Calculated properties

r2SCAN+rVV10 gives Tb6FeSb2 (#189) an energy above the ground-state hull of 26 meV per atom, a DOS at the Fermi level of 0.74 per eV per atom, a Sommerfeld parameter γ from the bare DOS at EF of 15.66 mJ/(mol K²), a mass per unit volume of 8.57 g cm⁻³, a total magnetization excluding 4f moments of 0.50 μB per formula unit and a formation enthalpy with spin-orbit coupling of -0.654 eV atom⁻¹.
r2SCAN+rVV10 gives LaSbTe (#139) a cohesive energy of 4.66 eV atom⁻¹, a DOS at the Fermi level of 0.20 per eV per atom, a Sommerfeld parameter γ from the bare DOS at EF of 1.41 mJ/(mol K²), a mass per unit volume of 6.91 g cm⁻³ and a formation enthalpy with spin-orbit coupling of -1.485 eV atom⁻¹.
DFT (r2SCAN) gives RhPtZn (Pm) an energy above the ground-state hull of 63 meV per atom, a cohesive energy of 4.56 eV atom⁻¹, a DOS at the Fermi level of 0.61 per eV per atom, a Sommerfeld parameter γ from the bare DOS at EF of 4.29 mJ/(mol K²), a mass per unit volume of 14.31 g cm⁻³ and a formation enthalpy with spin-orbit coupling of -0.346 eV atom⁻¹.
DFT (r2SCAN) predicts that Hf3NiIr2Zn2Al (Amm2) has an energy above the ground-state hull of 38 meV per atom, a cohesive energy of 5.68 eV atom⁻¹, a DOS at the Fermi level of 0.53 per eV per atom, a Sommerfeld parameter γ from the bare DOS at EF of 11.16 mJ/(mol K²), a mass per unit volume of 12.94 g cm⁻³ and a formation enthalpy with spin-orbit coupling of -0.739 eV atom⁻¹.
DFT (r2SCAN) gives Fe2CoB2 (#71) an energy above the ground-state hull of 89 meV per atom, a cohesive energy of 5.46 eV atom⁻¹, a DOS at the Fermi level of 0.68 per eV per atom, a Sommerfeld parameter γ from the bare DOS at EF of 8.00 mJ/(mol K²) and a mass per unit volume of 7.36 g cm⁻³.
first-order quasi-harmonic phonons in HSE06 (with r2SCAN's k-mesh correction) predicts that Ag9Zn2Si2 (I-43m) has an average linear thermal expansion coefficient at 300 K (HSE06) of 23.3 ×10⁻⁶ K⁻¹, an average Grüneisen parameter at 300 K (HSE06) of 2.44, an isochoric temperature derivative of pressure at 300 K from the HSE06 hybrid functional of 5.82 MPa/K, a B_Reuss at 300 K from HSE06 of 76.4 GPa, a heat capacity at constant pressure at 300 K by HSE06 of 333 J/(mol K) and a HSE06 volume at 300 K including vibrational effects of 17.24 Å³ per atom.
DFT (r2SCAN) gives MgHgS2 (#160) a heat capacity Cv at 50 K of 30.4 J/(mol K), a heat capacity Cv at 100 K of 54.8 J/(mol K), a heat capacity Cv at 200 K of 82.0 J/(mol K), a heat capacity Cv at 298 K of 90.8 J/(mol K), a heat capacity Cv at 600 K of 97.6 J/(mol K) and a heat capacity Cv at 1000 K of 98.8 J/(mol K).
PBEsol+DMFT predicts that HfTi3CrN4 (Cm) has an electronic specific heat coefficient of 16.605 mJ/(mol K²).
PBEsol+DMFT predicts that CoWSb2 (#194) has an electronic specific heat coefficient of 6.748 mJ/(mol K²).
DFT (r2SCAN) predicts that PdAuBi (Cmcm) has an energy above the ground-state hull of 50 meV per atom, a cohesive energy of 3.42 eV atom⁻¹, a DOS at the Fermi level of 0.30 per eV per atom, a Sommerfeld parameter γ from the bare DOS at EF of 2.10 mJ/(mol K²), a mass per unit volume of 13.71 g cm⁻³ and a formation enthalpy with spin-orbit coupling of -0.100 eV atom⁻¹.
DFT (r2SCAN) predicts that amorphous Zr63Ti24Al13 (remark: a learned potential made the glass) has a DOS at the Fermi level of 1.1 per eV per atom and a bare Sommerfeld coefficient of 3.1 ×10⁻⁴ k_B/K per atom.
r2SCAN+rVV10 gives La6BiSe5 (#12) an energy above the ground-state hull of 19 meV per atom, a cohesive energy of 5.55 eV atom⁻¹, a DOS at the Fermi level of 0.52 per eV per atom, a Sommerfeld parameter γ from the bare DOS at EF of 14.6 mJ/(mol K²), a mass per unit volume of 6.75 g cm⁻³ and a formation enthalpy with spin-orbit coupling of -2.092 eV atom⁻¹.